Simulation summary

Crystal  Space group  Functional  Result
Rb₂RhS₂  Immm, no. 71  r2SCAN+rVV10  spacing between the uppermost valence band and the next one of like spin 0.03 eV
(NH₄)₂MnCl₄·2H₂O  I4̄2m, no. 121  r2SCAN+U+rVV10  spacing between the uppermost valence band and the next one of like spin 0.37 eV
Na₄ScPu₃Se₈  R3̄m, no. 166  r2SCAN+rVV10  spacing between the uppermost valence band and the next one of like spin 0.00 eV; depth of the opposite-spin valence-band top below the VBM 1.26 eV
Cs₂Li₃FeO₄  Ibam, no. 72  r2SCAN+U  spacing between the uppermost valence band and the next one of like spin 0.00 eV
KFeInF₆  C2/c, no. 15  r2SCAN+U  spacing between the uppermost valence band and the next one of like spin 0.00 eV; depth of the opposite-spin valence-band top below the VBM 1.93 eV
RaGdAgTe₃  Cmcm, no. 63  r2SCAN+rVV10  spacing between the uppermost valence band and the next one of like spin 0.01 eV
KLiTcBr₆  P3̄1c, no. 163  r2SCAN+rVV10  spacing between the uppermost valence band and the next one of like spin 0.00 eV
Cs₂YbF₅  C2/m, no. 12  DFT (r2SCAN)  spacing between the uppermost valence band and the next one of like spin 0.00 eV; depth of the opposite-spin valence-band top below the VBM 0.94 eV